Computed values

crystal  symmetry  functional  highest Nb on-site moment magnitude within atom-centered spheres [Bohr magnetons]
NbBa4As4  P42/nmc  HSE06  0.22